First-principles data

formula & symmetry & system & observed & theory & result \\
\hline
MoTe2 & P21/m & - & MoTe2 (P63/mmc): standard entropy 115.27 J/(mol K) & r²SCAN+rVV10, harmonic & highest lattice vibrational frequency from the r2SCAN meta-GGA 281 cm-1; vibrational entropy S$_{vib}$ at 298 K (r2SCAN) 110.1 J/(mol K); r2SCAN+vdW most imaginary phonon frequency (negative, or 0 if there are no imaginary modes) 0 cm-1 \\
cristobalite-type boron arsenate (BAsO4) & I$\bar{4}$ & - & - & r²SCAN+rVV10, harmonic & upper-to-lower edge frequency ratio of the lowest phonon band gap (r2SCAN, 1 if no gap) 1.25; r2SCAN zero-point vibrational energy 104.5 meV atom⁻¹; vibrational entropy S$_{vib}$ at 298 K (r2SCAN) 76.8 J/(mol K) \\
Ra2CaReO6 & Fm-3m & - & - & r2SCAN & distance to the convex hull 0.0 meV atom⁻¹; cohesive energy per atom 5.68 eV per atom; density of states at the Fermi energy 0.34 per eV per atom; bare Sommerfeld coefficient 8.1 mJ/(mol K²); ρ$_{calc}$ 8.46 g/cm^3; ΔH$_{f}$ (incl. SOC) -2.717 eV per atom \\
ZrHf$_{2}$Ba$_{3}$O$_{9}$ & P$\bar{3}$m1 & - & - & r2SCAN & vibrational contribution to the entropy at 50 K 34 J/(mol K); vibrational contribution to the entropy at 100 K 117 J/(mol K); vibrational contribution to the entropy at 200 K 268 J/(mol K); vibrational contribution to the entropy at 298 K 386 J/(mol K); vibrational contribution to the entropy at 600 K 621 J/(mol K); vibrational contribution to the entropy at 1000 K 806 J/(mol K) \\
Zn$_{3}$Cu$_{8}$Si & P1 & - & - & r2SCAN & distance to the convex hull 27 meV atom⁻¹; cohesive energy per atom 3.42 eV per atom; density of states at the Fermi energy 0.26 per eV per atom; bare Sommerfeld coefficient 7.3 mJ/(mol K²); ρ$_{calc}$ 8.45 g/cm^3 \\
TiCu$_{2}$P$_{2}$ & P$\bar{3}$m1 & on the lattice of Cu2HfP2 & - & PBEsol+DMFT & γ 3.270 mJ/(mol K²) \\
Ir$_{4}$CaGe$_{2}$ & P4$_{2}$/mnm & - & - & r2SCAN & distance to the convex hull 43 meV atom⁻¹; cohesive energy per atom 5.96 eV per atom; density of states at the Fermi energy 0.36 per eV per atom; bare Sommerfeld coefficient 6.02 mJ/(mol K²); ρ$_{calc}$ 13.7 g/cm^3; ΔH$_{f}$ (incl. SOC) -0.471 eV per atom \\
ordered Si$_{0.25}$Ge$_{0.75}$O$_{2}$ & C2 & - & - & r2SCAN & mean linear thermal expansivity at 300 K 13.63 ppm/K; Grüneisen parameter at 300 K 0.425; molar heat capacity at constant pressure and 300 K 50.58 J/(mol K); entropy at 298.15 K 54.51 J/(mol K) \\
AlCr3VTe8 & R3m & - & - & r²SCAN+rVV10 & distance to the convex hull 30 meV atom⁻¹; cohesive energy per atom 3.53 eV per atom; density of states at the Fermi energy 0.18 per eV per atom; bare Sommerfeld coefficient 5.5 mJ/(mol K²); ρ$_{calc}$ 5.96 g/cm^3; ΔH$_{f}$ (incl. SOC) -0.457 eV per atom \\
Au2GaBi & C2/m & - & - & r2SCAN & distance to the convex hull 62 meV atom⁻¹; cohesive energy per atom 3.05 eV per atom; density of states at the Fermi energy 0.39 per eV per atom; bare Sommerfeld coefficient 3.72 mJ/(mol K²); ρ$_{calc}$ 12.87 g/cm^3; ΔH$_{f}$ (incl. SOC) -0.038 eV per atom \\
SrHf4S8 & R-3m & - & - & r2SCAN & distance to the convex hull 0.0 meV atom⁻¹; cohesive energy per atom 5.83 eV per atom; density of states at the Fermi energy 0.32 per eV per atom; bare Sommerfeld coefficient 9.8 mJ/(mol K²); ρ$_{calc}$ 5.44 g/cm^3; ΔH$_{f}$ (incl. SOC) -1.914 eV per atom \\
Ni3GeSe2S2 & C2 & - & - & r2SCAN & constant-volume heat capacity at 50 K 55.2 J/(mol K); constant-volume heat capacity at 100 K 113.6 J/(mol K); constant-volume heat capacity at 200 K 166.4 J/(mol K); constant-volume heat capacity at 298 K 183.2 J/(mol K); constant-volume heat capacity at 600 K 195.2 J/(mol K); constant-volume heat capacity at 1000 K 197.6 J/(mol K) \\
CuSrO$_{2}$ & Cmmm & - & - & PBEsol+DMFT & γ 2.804 mJ/(mol K²) \\
Bi2SnSe4 & R-3m & - & - & r²SCAN+rVV10 & vibrational contribution to the entropy at 50 K 60.9 J/(mol K); vibrational contribution to the entropy at 100 K 145.6 J/(mol K); vibrational contribution to the entropy at 200 K 255.5 J/(mol K); vibrational contribution to the entropy at 298 K 322.7 J/(mol K); vibrational contribution to the entropy at 600 K 443.1 J/(mol K); vibrational contribution to the entropy at 1000 K 532.0 J/(mol K) \\
IrScSb & Pnma & - & - & r2SCAN & distance to the convex hull 87 meV atom⁻¹; cohesive energy per atom 5.45 eV per atom; density of states at the Fermi energy 0.42 per eV per atom; bare Sommerfeld coefficient 2.94 mJ/(mol K²); ρ$_{calc}$ 10.24 g/cm^3; ΔH$_{f}$ (incl. SOC) -0.871 eV per atom \\
Al$_{2}$Mn$_{2}$Ge & P$\bar{3}$m1 & - & - & PBEsol+DMFT & γ 87.80 mJ/(mol K²) \\